- Na2Ca3PbO6 (C2/m): r2SCAN electron DOS effective mass 0.46 m_0, conduction-band effective DOS at room temperature 7.9e+18 per cm³, E_CB2 − E_CB1 4.71 eV, hole effective mass m_p* 3.1 m_0, density-of-states mass m_d* for holes 8.3 m_0, valence band effective density of states N_v at room temperature 6e+20 per cm³
- ordered K0.5Li0.5BeCl3 (No. 148): r²SCAN+rVV10 electron DOS effective mass 0.47 m_0, conduction-band effective DOS at room temperature 8e+18 per cm³, E_CB2 − E_CB1 0.11 eV, hole effective mass m_p* 9.1 m_0, density-of-states mass m_d* for holes 23 m_0, valence band effective density of states N_v at room temperature 2.7e+21 per cm³
- Rb6ICl5 (No. 12): r²SCAN+rVV10 electron DOS effective mass 0.41 m_0, conduction-band effective DOS at room temperature 6.7e+18 per cm³, E_CB2 − E_CB1 1.71 eV, hole effective mass m_p* 15 m_0, density-of-states mass m_d* for holes 11 m_0, valence band effective density of states N_v at room temperature 9.3e+20 per cm³
- MnPdCl6 (P-31m): r²SCAN+U+rVV10 electron DOS effective mass 8.3 m_0, conduction-band effective DOS at room temperature 6e+20 per cm³, spacing of the two lowest conduction bands in the spin channel of the CBM 0.00 eV, hole effective mass m_p* 35 m_0, density-of-states mass m_d* for holes 27 m_0, valence band effective density of states N_v at room temperature 3.5e+21 per cm³
- Rb3PdO2 (Pnnm): r²SCAN+rVV10 electron DOS effective mass 14 m_0, conduction-band effective DOS at room temperature 1.3e+21 per cm³, spacing of the two lowest conduction bands in the spin channel of the CBM 0.00 eV, hole effective mass m_p* 9.6 m_0, density-of-states mass m_d* for holes 10 m_0, valence band effective density of states N_v at room temperature 8.5e+20 per cm³
- CsAgSe4 (No. 19): r²SCAN+rVV10 electron DOS effective mass 2.4 m_0, conduction-band effective DOS at room temperature 9.1e+19 per cm³, E_CB2 − E_CB1 0.00 eV, hole effective mass m_p* 2.4 m_0, density-of-states mass m_d* for holes 3.8 m_0, valence band effective density of states N_v at room temperature 1.9e+20 per cm³
- TlBiCoCl6 (No. 149): r²SCAN+U+rVV10 electron DOS effective mass 11 m_0, conduction-band effective DOS at room temperature 9.6e+20 per cm³, spacing of the two lowest conduction bands in the spin channel of the CBM 0.48 eV, energy of the opposite-spin conduction band minimum above the CBM 0.88 eV, hole effective mass m_p* 1.0 m_0, density-of-states mass m_d* for holes 1.0 m_0
- Ba3Pa2O5N2 (I4/mmm): r2SCAN electron DOS effective mass 5.3 m_0, conduction-band effective DOS at room temperature 3.1e+20 per cm³, E_CB2 − E_CB1 0.00 eV, hole effective mass m_p* 4.3 m_0, density-of-states mass m_d* for holes 3.2 m_0, valence band effective density of states N_v at room temperature 1.4e+20 per cm³